Calculated properties

SnPtSc [Pnma]; r2SCAN; ρ_calc 9.99 g cm⁻³; ΔE vs. competing phases 82 meV/atom; E_coh per atom 5.35 eV/atom; DOS at E_F 0.45 per eV per atom
CsCl-type CsF [Pm-3m]; r2SCAN; ρ_calc 5.25 g cm⁻³; E_coh per atom 3.56 eV/atom [measured: CsF (Fm-3m): density 4.64 g/cm³ (single crystal), cohesive energy 688 kJ/mol, or 3.57 eV per atom (atomization energy of the solid)]